First-principles data

With r2SCAN meta-GGA, we obtain for FeRhIr in No. 156 an energy above the convex hull of 108 meV/atom, an E$_{coh}$ per atom of 5.80 eV atom⁻¹, a total density of states (TDOS) at E$_F$ of 1.16 per eV per atom, a bare Sommerfeld coefficient of 8.19 mJ/(mol K²), a calculated density of 14.37 g/cm³ and a formation energy with SOC of -0.062 eV atom⁻¹.